DFT results

| Crystal | Symmetry | Functional | Result |
|---|---|---|---|
| Mo3WS8 | Imm2, No. 44 | r2SCAN+D3(BJ) | cell volume 429.9 Å³; number of formula units Z 2 |
| RbMgCl3 | Pm-3m | r2SCAN | cell volume (Z = 1) 125.4 Å³; volume per atom 25.08 Å³ |
| ZB InP | - | SevenNet-0+D3(BJ) (machine-learned potential) | cell volume 204.2 Å³; number of atoms in the cell 8 |
| LaNiAs | P63/mmc | r2SCAN | cell volume 123.2 Å³; number of atoms in the cell 6; volume per atom 20.54 Å³ |
| Zr2TiN3 | P21/m, No. 11 | PET-MAD-S 1.6 (machine-learned potential) | cell volume 135.8 Å³; number of atoms in the cell 12 |
| KScS2 | P63/mmc, No. 194 | r2SCAN+D3(BJ)+SOC | cell volume (8 atoms) 180.3 Å³; volume per atom 22.53 Å³ |
| Ba6AsTe2Cl3 | C2/m, No. 12 | r2SCAN+rVV10 | cell volume 872.4 Å³; number of atoms in the cell 24 |
| Bi4Se3Te3 | Cm | rev-vdW-DF2 | cell volume 635.6 Å³; number of formula units Z 2; volume per atom 31.78 Å³ |
| LaMg2PtIn | I4mm | r2SCAN | cell volume 239.4 Å³; number of formula units Z 2 |
| LaTa3W3MoS14 | P-6, No. 174 | r2SCAN+rVV10 | cell volume (Z = 1) 453.9 Å³ |
| Be4Hg3S6Se | R3m | PBEsol | cell volume (hexagonal axes, 42 atoms) 795.9 Å³ |
| LiLuNiSi | F-43m | r2SCAN | cell volume 225.8 Å³; number of formula units Z 4; volume per atom 14.12 Å³ |
| AcInN2 | Pnma | HSE06 | cell volume (16 atoms) 262.9 Å³ |
| LaPdCu4 | P-6m2, No. 187 | r2SCAN | cell volume (Z = 1) 96.72 Å³; volume per atom 16.12 Å³ |
| Sc2Al | P63/mmc, No. 194 | r2SCAN | cell volume (Z = 2) 127.8 Å³; volume per atom 21.30 Å³ |
| TaO2(ClO2) | P21 | r2SCAN+rVV10 | cell volume 171.8 Å³; number of formula units Z 2; volume per atom 14.32 Å³ |